Calculated properties

DFT (r2SCAN) predicts that Na3RuO4 (C2/m) has an energy above hull of 0.0 meV/atom, a cohesive energy of 4.21 eV/atom and a density of 4.17 g/cm³.
r2SCAN+rVV10 predicts that K3Al2P3 (P2_1/m) has an energy above hull of 0.0 meV/atom, a cohesive energy of 3.35 eV/atom and a density of 2.18 g/cm³.
r2SCAN+rVV10 gives C12H11N3 (P2_1) an energy above hull of 244 meV/atom, a cohesive energy of 5.05 eV/atom and a density of 1.35 g/cm³.
DFT (r2SCAN) gives SrSiP2 (C2/c) an energy above hull of 0.0 meV/atom, a cohesive energy of 4.15 eV/atom and a density of 3.20 g/cm³.
r2SCAN+rVV10 predicts that tetraarsenic pentasulfide (P2_1/m) has an energy above hull of 9 meV/atom, a cohesive energy of 3.23 eV/atom and a density of 3.36 g/cm³. Experiment gives it a density of 3.385 g/cm³ (uzonite).
r2SCAN+rVV10 predicts that Fr5H3I2 (C2/m) has an energy above hull of 37 meV/atom, a density of 5.20 g/cm³ and a formation energy with spin-orbit coupling of -0.795 eV/atom.
r2SCAN+rVV10 gives C8H4N4O2Pb (C2221) an energy above hull of 242 meV/atom, a cohesive energy of 5.36 eV/atom, a density of 3.00 g/cm³ and a formation energy with spin-orbit coupling of -0.135 eV/atom.
r2SCAN+U predicts that Cs2Np3O8(SeO3)2 (P-1) has an energy above hull of 0.0 meV/atom and a density of 5.53 g/cm³.
DFT (r2SCAN) gives CaMgRuH6 (F-43m) an energy above hull of 19 meV/atom, a cohesive energy of 3.22 eV/atom and a density of 3.46 g/cm³.
DFT (r2SCAN) gives PbPtPuO6 (P-31c) an energy above hull of 182 meV/atom, a cohesive energy of 4.78 eV/atom, a density of 9.16 g/cm³ and a formation energy with spin-orbit coupling of -1.635 eV/atom.
r2SCAN+rVV10 predicts that TlCaSeBr (R3m) has an energy above hull of 33 meV/atom, a cohesive energy of 3.80 eV/atom, a density of 5.43 g/cm³ and a formation energy with spin-orbit coupling of -1.578 eV/atom.
DFT (r2SCAN) predicts that Na2ZnGe2S6 (Cc) has an energy above hull of 0.0 meV/atom, a cohesive energy of 3.50 eV/atom and a density of 2.91 g/cm³. When it is measured, the density is 2.947 g/cm³ (monoclinic, calculated from X-ray cell).
r2SCAN+U predicts that Li2FeV(PO4)2 (P2_1/m) has an energy above hull of 7 meV/atom and a density of 3.54 g/cm³.
r2SCAN+rVV10 predicts that KLiPbSe2 (C2/m) has an energy above hull of 55 meV/atom, a cohesive energy of 3.27 eV/atom, a density of 4.74 g/cm³ and a formation energy with spin-orbit coupling of -1.030 eV/atom.
r2SCAN+rVV10 gives BaSeS (Cmcm) an energy above hull of 55 meV/atom, a cohesive energy of 4.29 eV/atom and a density of 4.56 g/cm³.
r2SCAN+rVV10 gives C8H6N4 (P-1) an energy above hull of 307 meV/atom, a cohesive energy of 5.14 eV/atom and a density of 1.48 g/cm³.